Computed values

At the r²SCAN level, HgAs2 (#92) shows a unit-cell volume of 658.8 Å³, a number of atoms in the cell of 24 and a volume per atom of 27.45 Å³.
According to r²SCAN, TiRh5 (#65) has a unit cell volume of 166.8 Å³, a number of formula units Z of 2 and a volume per atom of 13.90 Å³.
According to rev-vdW-DF2, H3CdSBr3 (P1) has a cell volume of 185.2 Å³ and a number of formula units Z of 1.
According to DFT-LDA, Ir3Te2 (R32) has a unit-cell volume (hexagonal axes, Z = 3) of 293.8 Å³.
At the PET-OMat-S (machine-learned potential) level, Sc4Ru3Co (Fmmm) shows a conventional cell volume (Z = 4) of 520.0 Å³ and a volume per atom of 16.25 Å³.
At the PET-OMat-S (machine-learned potential) level, LiFePO4 (#62) (remark: not the ground state) shows a conventional cell volume of 301.4 Å³, a number of atoms in the cell of 28 and a volume per atom of 10.76 Å³.
According to rev-vdW-DF2, Rb4Li2BiSb (#38) has a cell volume of 658.9 Å³, a number of atoms in the cell of 16 and a volume per atom of 41.18 Å³.
At the r2SCAN+rVV10 level, Ag2HgSI2 (#36) shows a volume of the unit cell of 735.6 Å³ and a number of atoms in the cell of 24.
According to MACE-MPA-0 (machine-learned potential), Co2PdAu6 (#12) has a unit cell volume (Z = 2) of 295.5 Å³.
According to PET-OMAD-S (machine-learned potential), AuZn2InSe4 (#121) has a cell volume V of 394.0 Å³, a number of atoms in the cell of 16 and a volume per atom of 24.63 Å³.
According to r2SCAN+U+rVV10, MnRe2O8 (#12) has a unit-cell volume (Z = 2) of 319.2 Å³ and a volume per atom of 14.51 Å³.
According to PBEsol+D3(BJ), RbPSe3 (#71) (remark: doubtful: it relaxed to a cell whose proportions differ from the given one's by over 8%) has a cell volume V (Z = 4) of 528.3 Å³ and a volume per atom of 26.42 Å³.